Al$_4$NAs$_3$ (Amm2) was studied in HSE03, where its cell volume equals 307.2 Å³, its number of formula units Z equals 2 and its volume per atom equals 19.20 Å³.
Within r2SCAN, MgRh2Si (Fm-3m) is found to have a cell volume V (16 atoms) of 210.7 Å³.
CuPbAsO4 (P-1) was studied in PBEsol, where its unit cell volume equals 211.4 Å³ and its number of formula units Z equals 2.
Within MACE-MPA-0 (machine-learned potential), Ge$_2$SnZrO$_6$ (Fm-3m) is found to have a unit-cell volume of 550.1 Å³ and a number of formula units Z of 4.
Within r2SCAN+rVV10, KBiCu$_2$O$_4$ (P4/mmm) is found to have a cell volume V of 106.7 Å³ and a number of formula units Z of 1.
Within SevenNet-l3i5 (machine-learned potential), MoCoNi$_2$ (F-43m) is found to have a unit-cell volume (16 atoms) of 192.0 Å³ and a volume per atom of 12.00 Å³.
Ge8H19AlCl2N2 (P21, monoclinic) was studied in HSE06+D3, where its conventional cell volume (Z = 2) equals 1031 Å³.
MgV$_2$O$_5$ (Cmcm) was studied in PBEsol, where its cell volume equals 347.4 Å³ and its number of atoms in the cell equals 32.